compound & symmetry & case & functional & remark & result \\
\hline
CrInO$_{2}$ & R-3m & (11-20) facet, 9.0 Å thick & HSE06 & - & maximum local spin moment 2.623 μ_B \\
TlMoOI$_{4}$ & C2 & - & optB86b-vdW+U & not the ground state & maximum local spin moment 1.006 μ_B \\
Re$_{2}$NiO$_{8}$ & P-3m1 & +2% equibiaxial strain in (0001) & r2SCAN+rVV10 & - & maximum local spin moment 1.719 μ_B; energy difference ΔE with respect to the unstrained lattice 3.567 meV atom⁻¹; average in-plane stress (tensile positive) 1.927 GPa \\
MgVI4 & R-3m & +3.6% uniaxial strain along [11-20] & HSE06+D3(BJ) & - & maximum local spin moment 2.821 μ_B; energy difference ΔE with respect to the unstrained lattice 6.270 meV atom⁻¹; longitudinal stress in uniaxial tension (+) or compression (−) 1.746 GPa \\
CoK$_{2}$F$_{2}$Br$_{2}$ & C2/m & +1% equibiaxial strain in (001) & r2SCAN & - & maximum local spin moment 2.560 μ_B; energy difference ΔE with respect to the unstrained lattice 0.688 meV atom⁻¹; average in-plane stress (tensile positive) 0.482 GPa \\
AuUCsTe$_{3}$ & Cmcm & (110) facet, 8.4 Å thick & r2SCAN & - & maximum local spin moment 2.262 μ_B \\
NdCsS$_{2}$ & P6$_{3}$/mmc & at 2 GPa & LDA+U & - & maximum local spin moment 2.957 μ_B \\
CuCs$_{3}$F$_{6}$ & P-1 & at 4 GPa & HLE17 & - & maximum local spin moment 0.988 μ_B \\
CrBa$_{2}$SbO$_{6}$ & C2/m & cell parameters taken from Sr$_{2}$CrSbO$_{6}$ & r2SCAN & - & maximum local spin moment 2.510 μ_B \\
V$_{5}$MgO$_{12}$ & C2 & +2% uniaxial deformation along [100] & r2SCAN & - & maximum local spin moment 1.747 μ_B; energy difference ΔE with respect to the unstrained lattice 1.359 meV atom⁻¹; longitudinal stress in uniaxial tension (+) or compression (−) 1.627 GPa \\
C$_{8}$H$_{28}$F$_{10}$N$_{4}$O$_{2}$Ti$_{2}$ & P2$_{1}$/c & - & PBEsol+SOC & not the ground state; doubtful & maximum local spin moment 0.000 μ_B \\
FeSbSe & P2$_{1}$/c & (001) facet, 11.3 Å thick & PBEsol & - & maximum local spin moment 1.450 μ_B \\